## HfMoPtTi (P4mm, no. 99)
PBEsol results
single-crystal elastic constant C13: 130.8 GPa
single-crystal elastic constant C33: 323.2 GPa
single-crystal elastic constant C44: 57.74 GPa
VRH Poisson's ratio: 0.343
polycrystalline longitudinal sound velocity: 4.664 km s⁻¹
aggregate shear-wave velocity VS: 2.282 km s⁻¹

## AgMoO2(AsO4) (P212121)
r2SCAN results
number of electrons in occupied 4d states per Ag atom: 9.9
occupied Ag 4d band center relative to the valence band maximum: -0.89 eV
number of electrons in occupied 4d states per Mo atom: 3.4
occupied Mo 4d band center relative to the valence band maximum: -4.71 eV
number of electrons in occupied 4s states per As atom: 0.5
occupied As 4s band center relative to the valence band maximum: -9.24 eV

## Cl₇CsHg₃ (C2/m, no. 12)
r2SCAN+rVV10 shifted to the HSE06 gap results
index of refraction at 589 nm along a principal axis tilted 40° from a: 1.83
refractive index for 589 nm light polarised parallel to the b-axis: 1.96
refractive index (589 nm, 36° from c): 2.15

## Ag₄Se₄Zr (I-42m, no. 121)
r2SCAN+SOC results
900 K thermoelectric power (TEP) without doping: -506 μV K⁻¹

## Ge₂MnNi₃ (P6₃/mmc, no. 194)
r2SCAN results
magnetic moment: 0.00 μ_B/atom

## Au₂ScSn (P4/mmm, no. 123)
LDA results
calculated band gap: 0.00 eV

## Ru₂Si (Pnma, no. 62), 600 K
r2SCAN results
median phonon mean free path for heat conduction: 14 nm
v_median of heat-carrying phonons: 3.0 km s⁻¹
median relaxation time τ of the heat carriers: 3.9 ps

## cubic SrF2 (Fm-3m), electrons
r2SCAN+SOC results
Seebeck coefficient S at T = 600 K and doping concentration 1e+18 cm⁻³: -501 μV K⁻¹
Seebeck coefficient S at T = 600 K and doping concentration 1e+19 cm⁻³: -306 μV K⁻¹
Seebeck coefficient S at T = 600 K and doping concentration 1e+20 cm⁻³: -129 μV K⁻¹